HSE06 hybrid DFT gives RaTa2O6 (space group Pbam) a calculated direct band gap of 4.94 eV, a calculated E_gap with SO coupling of 4.29 eV and a calculated direct band gap with SOC of 4.83 eV. r2SCAN+rVV10 with HSE06 band edges predicts that YGe(010)/BaCu2S2(100) (remark: this method failed a lab check: a barrier's change between two metals on one substrate) has a Φ_Bn of 0.23 eV and a Φ_Bp of 1.81 eV. r2SCAN + spin-orbit coupling predicts that AgBi(SO4)2 (space group R-3) has a SOC-induced valence-band spin splitting of 0.00 meV, a spin-splitting parameter α of the valence band of 0.00 eV Å, a magnitude of the conduction-band spin splitting of 0.00 meV and a conduction-band spin-splitting coefficient α of 0.00 eV Å. r2SCAN meta-GGA gives Y2Ga2Sn (space group P4/mbm) a R at λ = 450 nm of 56 %, a R at λ = 550 nm of 55 %, a R at λ = 633 nm of 55 % and a R at λ = 650 nm of 54 %. r2SCAN's bands fitted to HSE06's (with spin-orbit coupling) predicts that BaIn2As2 (space group P2/m) has an energy gap E_g of the band structure used, at the HSE06+SOC level of 0.61 eV. SCAN gives SrAu2In (space group R-3m) a formation enthalpy of -0.73 eV atom⁻¹. r2SCAN meta-GGA predicts that SrAg6Sn6 (space group Immm) has a strontium electric field gradient (V_zz) of -0.52 ×10²¹ V/m², a η of the EFG at Sr of 0.43, a magnitude of the Sr quadrupole coupling constant of 3.84 MHz and a highest nuclear quadrupole resonance frequency of strontium of 0.631 MHz. DFT (PBEsol) gives Y2PdMn3Ga4 (space group P-4m2) a magnetic moment per atom of 0.94 μB/atom.